WC predicts that Ga3NP2 (P3m1) has a unit cell volume of 105.3 Å³ and a number of formula units Z of 1.
r2SCAN+rVV10 gives BErH₆ (P2₁/m) a unit cell volume of 125.8 Å³, a number of formula units Z of 2 and a volume per atom of 7.860 Å³.
DFT-r2SCAN predicts that Ba₂GaPt (Amm2) has a unit-cell volume (Z = 2) of 260.4 Å³.
DFT-r2SCAN gives HgS₄TeZn₄ (Imm2) a unit cell volume of 447.0 Å³ and a number of formula units Z of 2.
PBE+D3(BJ) gives InSbSeTe₂ (R3m) a volume of the unit cell (hexagonal axes, 15 atoms) of 435.6 Å³.
DFT-PBE gives Au₃K₃Sb₂ (R-3m) a cell volume (hexagonal axes) of 763.4 Å³ and a number of atoms in the cell of 24.
DFT-r2SCAN gives Rb₂SiTe₄Zn (I-42m) a volume of the conventional unit cell of 549.6 Å³ and a number of formula units Z of 2.
DFT-PBEsol predicts that BaO₆PbSn₂ (P4/mmm) has a unit cell volume of 137.9 Å³ and a number of formula units Z of 1.
DFT-r2SCAN gives body-centered cubic Ta a unit cell volume of 36.10 Å³, a number of atoms in the cell of 2 and a volume per atom of 18.05 Å³.
r2SCAN+rVV10 predicts that GeHg₂Se₄ (I-4) has a conventional cell volume of 369.6 Å³ and a number of atoms in the cell of 14.
DFT-PBEsol gives Cr₂Nb₁₁O₈ (I4/mmm) a volume of the conventional unit cell of 554.8 Å³ and a number of formula units Z of 2.
DFT-PBE gives O₂Pb (P-62c) a unit cell volume (18 atoms) of 270.7 Å³.